DFT results

- AlVF5 (Immm): r²SCAN+U cell volume V 167.0 Å³, number of formula units Z 2
- Y$_4$As$_3$Te (Pmmm, #47): r²SCAN+rVV10 cell volume V 204.2 Å³, number of atoms in the cell 8
- Si4CSn3 (Pm): PET-MAD-S 1.6 (machine-learned potential) cell volume V 175.0 Å³, number of atoms in the cell 8
- SnPbSi$_2$O$_8$ (Pm, #6): GGA-PBEsol cell volume V (12 atoms) 124.4 Å³